Calculated properties

[r²SCAN] PtZnMgO4 (Imma, no. 74), temperature: 300 K: frequency ω at which the normalized cumulative κ_L reaches 50% = 67 cm⁻¹, frequency ω at which the normalized cumulative κ_L reaches 90% = 163 cm⁻¹
[GGA-PBEsol] PbZr3Ba4O12 (Im-3m, no. 229), [111] axis strained uniaxially by -0.8% (remark: without LO-TO splitting): maximum zone-center phonon frequency (no LO-TO splitting) = 763 cm⁻¹
[r2SCAN+rVV10] Ta2PdTe7 (C2/m): calculated band gap with SOC = 0.00 eV
[GGA-PBEsol] Ni3CoFe2(10-10) slab (P-3m1, no. 164), 4.3 Å thick film: average DOS within approximately ±0.2 eV of the Fermi level = 1.297 states/eV per atom, spin polarisation in the vicinity of the Fermi level = -73.40 %, maximum local spin moment = 2.827 Bohr magnetons
[r²SCAN] GaMnMo (I4mm, no. 107): maximum spin moment within an atomic sphere = 3.09 Bohr magnetons
[r²SCAN] MgSrSi2 (Pnma, no. 62): product of resistivity and electron mean free path along the least favourable axis = 72.5 ×10⁻¹⁶ Ω m²
[r²SCAN] TaAlSr4O8 (Cmmm, no. 65), neutral Al vacancy (VAl), Al-rich: E_f = 12.42 eV
[HSE] wurtzite ZnO, substitutional Mg on the Zn site paired with substitutional Sn on the Zn site (MgZn–SnZn): (2+/+) double donor level above the valence band = 2.32 eV, (2+/+) double donor level below the conduction band = 0.21 eV
[r2SCAN shifted to the HSE06 gap] Rb3NiO2 (P41212): calculated blueshift of the absorption onset from the bandgap = 1.01 eV, photon energy at which the direct absorption coefficient reaches 10 μm⁻¹ = 4.26 eV, direct optical absorption coefficient α at λ = 589 nm = 0.00 per μm, photovoltaic efficiency limit of a 0.5 μm film from direct optical transitions = 1.9 %
[PET-OMAD-S (machine-learned potential)] Ni2CuIn (P4/mmm): Hill shear modulus = 62.81 GPa, Hill-averaged Young's modulus = 166.2 GPa, stiffness matrix element C11 = 214.8 GPa, stiffness matrix element C12 = 113.7 GPa, stiffness matrix element C13 = 137.4 GPa, stiffness matrix element C33 = 200.9 GPa
[r2SCAN with spin–orbit coupling] SnSrBa (Pnma, no. 62) (remark: The undoped crystal's own electrons and holes change the coefficient by 10 μV/K or more up to 10¹⁹ per cm³ at 600 K and up to 10²⁰ at 900 K, and the second set's often at heavier doping and lower temperature too. Those values, of which some even have their sign reversed, hang on the gap, and on giving electrons and holes the same relaxation time. r2SCAN usually makes a gap too narrow. HSE06 gives these bands a gap of 0.33 eV): relaxation-time-normalized electrical conductivity of the undoped crystal parallel to the c axis at 300 K = 0.0039 ×10¹⁸ per Ω m s, relaxation-time-normalized electrical conductivity of the undoped crystal parallel to the c axis at 600 K = 0.23 ×10¹⁸ per Ω m s, relaxation-time-normalized electrical conductivity of the undoped crystal parallel to the c axis at 900 K = 1.1 ×10¹⁸ per Ω m s
[r²SCAN] CuMg(SeO4)2 (P21/c), at 300 K: lattice thermal conductivity (k_L) = 4.3 W/(m·K), monoisotopic lattice thermal conductivity = 4.3 W/(m·K), lattice contribution to the thermal conductivity with 100 nm grains = 3.1 W/(m·K), lattice thermal diffusivity (D_lat) = 1.8 mm²/s, isochoric volumetric heat capacity = 2.37 MJ/(m³ K), heat-capacity-weighted phonon–phonon linewidth in per cent of frequency = 2.1
[r²SCAN] Nb2CP (P63/mmc, no. 194), C–P antisite pair, charge: 0: antisite pair formation energy (nearby sites) = 3.17 eV
[BEEF-vdW] Cr5Ge3 (I4/mcm): spin magnetic moment of Cr = 2.09 Bohr magnetons
[LDA] WPtBaO6 (P312, no. 149): lowest Γ-point phonon frequency excluding acoustic modes (imaginary reported as negative) = 81.24 cm⁻¹, direction-averaged optical dielectric constant = 5.234, orientationally averaged refractive index in the long-wavelength limit = 2.288
[r²SCAN] La3Se4O12F (P63mc, no. 186): calculated band-gap energy = 4.68 eV
[r2SCAN+rVV10] BeHg3Te4 (P-43m, no. 215): E_above_hull = 28 meV atom⁻¹, crystal binding energy relative to isolated atoms = 2.22 eV/atom, density ρ = 7.46 g/cm³, energy of formation including the spin-orbit interaction = -0.219 eV/atom
[r2SCAN+rVV10] NaCsS (P4/nmm, no. 129): mean Cs on-site force constant = 30 N/m, mean Na on-site force constant = 44 N/m, mean S on-site force constant = 56 N/m
[r²SCAN] Sc2Rh3In2 (R-3m): free-carrier plasma frequency = 4.11 eV, root-mean-square Fermi velocity = 5.10 ×10⁵ m/s, product of resistivity and mean free path = 16.3 ×10⁻¹⁶ Ω m², plasma frequency along the direction where it is lowest = 4.09 eV, largest principal plasma frequency = 4.12 eV, ρ × λ (best axis) = 16.0 ×10⁻¹⁶ Ω m²
[r²SCAN] Y2Ag7 (Cmcm): electronic density of states at the Fermi level N(E_F) = 0.65 per eV per atom
[r²SCAN] La2Ni4GaAs3 (P-4m2): optical absorption per unit volume of a small spherical particle in water between 400 and 700 nm = 17 μm²/μm³, optical absorption per unit volume of a small spherical particle in water between 700 and 1350 nm = 8.8 μm²/μm³
[r²SCAN] Y2ScIn (P4/mmm): electronic density of states at the Fermi level N(E_F) = 0.78 per eV per atom
[r²SCAN] Pb3Si2O7 (R-3c, no. 167): second-order elastic constant C11 = 33.2 GPa, second-order elastic constant C12 = 13.3 GPa, second-order elastic constant C13 = 33.0 GPa, second-order elastic constant C33 = 113 GPa, second-order elastic constant C44 = 20.6 GPa, second-order elastic constant C14 = -5.8 GPa
[r2SCAN with HSE06 band edges] Zn2BaO3 (Immm, no. 71), O self-interstitial (O_i): no-phonon line energy for hole trapping by the defect in charge state -2 = 1.75 eV
[r²SCAN] IrRuSrP2 (I-4m2, no. 119): average Sr Bader charge = 1.46 e, average Ru Bader charge = -0.06 e, average Ir Bader charge = -0.54 e, average P Bader charge = -0.43 e
[HSE] In4AgI5 (R-3m, no. 166): density ρ = 5.002 g/cm³, mean nearest-neighbour (NN) spacing = 3.390 Å, lattice parameter a = 4.768 Å, unit-cell edge length c = 60.78 Å, Ag-site bond length averaged over the 6 nearest neighbours = 3.168 Å
[r2SCAN+rVV10] Cd2Mg2RbAs3 (R-3m, no. 166): in-plane (ab) electron effective mass = 0.067 m0, m_e* along c = 0.18 m0
[r2SCAN+rVV10] Ag2PdGeSe4 (I-4): V/N = 24.4 Å³ per atom
[Boltzmann equation in PET-MAD, on a structure that the potential relaxed and DFT didn't] GaAg2K3Se4 (P21/c, no. 14), temperature: 300: average lattice thermal conductivity at 300 K from the Boltzmann transport equation with a machine-learned potential = 0.34 W/(m·K), largest principal value of the lattice thermal conductivity tensor at 300 K (machine learning interatomic potential, phonon BTE) = 0.40 W/(m·K), lattice contribution to the thermal conductivity at 300 K, minimized over direction (Boltzmann equation, ML interatomic potential) = 0.30 W/(m·K), max-to-min anisotropy ratio of the phonon thermal conductivity at 300 K from BTE calculations with a machine-learned force field = 1.32, κ_L,avg (300 K, isotopically pure, BTE, MLIP) = 0.34 W/(m·K), average phonon linewidth as a percentage of frequency at 300 K from a BTE calculation with a machine learning potential (MLP) = 6.73 %
[HSE] Pd3As2S8 (P-3m1, no. 164): calculated min. direct gap = 2.14 eV, calculated band gap with SOC = 2.00 eV
[r²SCAN] NaCl-type YS: plasma frequency = 6.9 eV, ⟨v_F²⟩^(1/2) = 0.92 ×10⁶ m/s, spin-summed density of states at the Fermi energy = 0.45 per eV per atom, dimensionless electron–phonon coupling (EPC) strength λ = 0.71, λ_tr = 1.01, phonon energy at which the cumulative transport electron-phonon coupling reaches half its total = 12 meV
[r²SCAN] Mg14NbBi (P-6m2): Nb 4d partial density of states at the Fermi level per eV per Nb atom = 1.49, Bi 6s partial density of states at the Fermi level per eV per Bi atom = 0.016, Bi 6p partial density of states at the Fermi level per eV per Bi atom = 0.40